First-principles data

At the r²SCAN level, monoclinic Sc$_{6}$Se$_{5}$ (C2/m, No. 12) shows a mean Bader basin volume (Sc) of 14.4 Å³ and a mean Bader basin volume (Se) of 29.5 Å³.
At the r²SCAN+rVV10 level, orthorhombic Nd(HSeO$_{3}$)(SeO$_{3}$)·2H$_{2}$O (P2$_{1}$2$_{1}$2$_{1}$, No. 19) shows a mean Bader basin volume (Nd) of 15.9 Å³, a mean Bader basin volume (H) of 1.8 Å³, a mean Bader basin volume (Se) of 16.9 Å³ and a mean Bader basin volume (O) of 16.4 Å³.
According to r²SCAN, Mg2PtCu3 (R-3m) has a mean Bader basin volume (Mg) of 6.1 Å³, a mean Bader basin volume (Pt) of 28.3 Å³ and a mean Bader basin volume (Cu) of 15.8 Å³.
At the r²SCAN+U level, tetragonal WPaO$_{4}$ (I$\bar{4}$m2, No. 119) shows a mean Bader basin volume (Pa) of 16.1 Å³, a mean Bader basin volume (W) of 14.0 Å³ and a mean Bader basin volume (O) of 15.5 Å³.